Computed values

## trigonal Eu₈C₄N₇I₉ (space group P3m1)
r²SCAN+rVV10 results
energy separation to the next valence band of the same spin: 0.00 eV
energy separation between the spin-up and spin-down valence-band maxima: 2.83 eV

## monoclinic NbCo₃O₈ (space group Cc)
r²SCAN+U results
energy separation to the next valence band of the same spin: 0.04 eV